crystal, space group, system, functional, remark, Seebeck coefficient at 900 K (doping 1e+18 per cm³) [μV/K], Seebeck coefficient at 900 K (doping 1e+19 per cm³) [μV/K], Seebeck coefficient at 900 K (doping 1e+20 per cm³) [μV/K], Seebeck coefficient at 900 K (doping 1e+21 per cm³) [μV/K]
LaNb3O9, P21/m, holes, HSE06+SOC, "The holes are so heavy that they may hop rather than move in bands, which the calculation assumes", 882, 684, 486, 288
GeNb2O6, "C2/c, monoclinic", hole carriers, r²SCAN+SOC, -, 742, 543, 345, 150
SrNb2O6, Pbam, holes, r²SCAN+SOC, -, 816, 618, 420, 226
ordered Sr0.25Ca0.75O, "Pm-3m, cubic", mobile electrons, r²SCAN+SOC, -, -673, -475, -280, -109